Calculated properties

- Cu₂CdGeSeTe₃ [Cm], +1.5% equibiaxial strain in (001): r2SCAN lowest optical phonon at the zone centre (negative if imaginary) 44.94 cm⁻¹
- SiSeH₂ [Cm], fixed SiSH₂ cell: r2SCAN+rVV10 lowest optical phonon at the zone centre (negative if imaginary) 57.56 cm⁻¹
- TiMoSi₂C₄ [P3m1], P = 4 GPa: r2SCAN lowest optical phonon at the zone centre (negative if imaginary) 105.6 cm⁻¹
- Ga₃Al₂N₃P₂ [R3m]: PBEsol lowest optical phonon at the zone centre (negative if imaginary) 61.41 cm⁻¹
- GaAsO₃ [R3m]: PBEsol lowest optical phonon at the zone centre (negative if imaginary) 189.1 cm⁻¹, mean electronic relative permittivity 4.204, long-wavelength refractive index (mean over directions) 2.050, birefringence (extraordinary less ordinary index) -0.064
- aluminum monotelluride (AlTe) [Fm3̄m], +0.75% strain applied along the [001] axis: HSE06 lowest optical phonon at the zone centre (negative if imaginary) 110.5 cm⁻¹
- Cu₂HgPbSe₂Te₂ [Fmm2]: r2SCAN lowest optical phonon at the zone centre (negative if imaginary) 35.44 cm⁻¹
- ZrRuAl₂ [Cmcm]: PET-OMat-S (machine-learned potential) lowest optical phonon at the zone centre (negative if imaginary) 85.58 cm⁻¹